Calculated properties

r²SCAN gives TbSF in P4/nmm a volume of the unit cell (Z = 2) of 98.04 Å³ and a volume per atom of 16.34 Å³.